Compound; Symmetry; Functional; Remark; Result
HgZnSe2; P3m1; LDA; -; "unit cell volume 99.34 Å³; number of atoms in the cell 4"
NaFeSn2O6; C2/c; MACE-MPA-0 (machine-learned potential); not the ground state; "unit cell volume (Z = 4) 574.8 Å³; volume per atom 14.37 Å³"
orthorhombic HfSnS4; Imma; r²SCAN; -; unit cell volume (24 atoms) 563.1 Å³
tetragonal Ag6ZnIn2; P42/mnm; r²SCAN; -; "unit cell volume 323.1 Å³; number of atoms in the cell 18; volume per atom 17.95 Å³"
tetragonal Ti3Ir2Pd; P4/mmm; r²SCAN; -; "unit cell volume 90.84 Å³; number of atoms in the cell 6; volume per atom 15.14 Å³"
monoclinic CuAlSTe; C2; r²SCAN; -; "unit cell volume 361.5 Å³; number of formula units Z 4"
rhombohedral CdMg3S3Te; R3m; N12; -; "unit cell volume (hexagonal axes) 598.4 Å³; number of atoms in the cell 24"
trigonal Rh2Al3; P-3m1; PET-OMAD-S (machine-learned potential); -; "unit cell volume (Z = 1) 75.65 Å³; volume per atom 15.13 Å³"
tetragonal HfGeTe; P4/nmm; PBEsol; -; unit cell volume (6 atoms) 124.3 Å³
rhombohedral Ni3AgAu2In6; R-3; PBEsol; -; "unit cell volume (hexagonal axes) 695.9 Å³; number of atoms in the cell 36; volume per atom 19.33 Å³"
In2O3; Pnma; r²SCAN; -; "unit cell volume (Z = 4) 237.1 Å³; volume per atom 11.86 Å³"
NaK2Cl3; I4/mmm; HSE06; -; "unit cell volume 349.5 Å³; number of atoms in the cell 12"
NaLi7Se4; P-43m; LDA; -; "unit cell volume 217.2 Å³; number of atoms in the cell 12; volume per atom 18.10 Å³"
monoclinic CuHgPu2O8; Pm; r²SCAN; -; "unit cell volume 161.6 Å³; number of atoms in the cell 12"
Mg3Cu6AlGa2; C2/m; LDA; -; "unit cell volume 319.7 Å³; number of formula units Z 2"
trigonal Pt2In3; P-3m1; CHGNet 0.3.0 (machine-learned potential); -; unit cell volume (Z = 1) 104.8 Å³
Cd2HgZn3Se6; P3m1; Stillinger-Weber (force field); -; unit cell volume (12 atoms) 301.7 Å³
rhombohedral KSiBO4; R-3m; r²SCAN+rVV10; -; unit cell volume (hexagonal axes, Z = 6) 506.5 Å³
monoclinic MgZnGaS3Cl; Pc; HSE06; -; "unit cell volume (28 atoms) 620.2 Å³; volume per atom 22.15 Å³"
hexagonal CaPtSe3; P63/mmc; MACE-MPA-0 (machine-learned potential); doubtful: it relaxed to a cell whose proportions differ from the given one's by over 8%; unit cell volume (10 atoms) 246.8 Å³
orthorhombic TiRuCu; Cmcm; PBEsol; -; "unit cell volume (12 atoms) 159.6 Å³; volume per atom 13.30 Å³"
Rb3Au7; Cmmm; r²SCAN; -; "unit cell volume (20 atoms) 551.2 Å³; volume per atom 27.56 Å³"
monoclinic PdPtBi2O8; P2/m; PET-OMAD-S (machine-learned potential); -; "unit cell volume (Z = 1) 154.6 Å³; volume per atom 12.88 Å³"
monoclinic InAlO3; Cm; PBEsol; -; "unit cell volume 222.9 Å³; number of atoms in the cell 20"